1. MgScS2 in R-3m: r2SCAN meta-GGA avg. Bader charge (Mg) 1.71 e, avg. Bader charge (Sc) 1.63 e, avg. Bader charge (S) -1.67 e
2. RbNaLiBi in R3m: r2SCAN+rVV10 avg. Bader charge (Rb) 0.70 e, avg. Bader charge (Na) 0.75 e, avg. Bader charge (Li) 0.86 e, avg. Bader charge (Bi) -2.30 e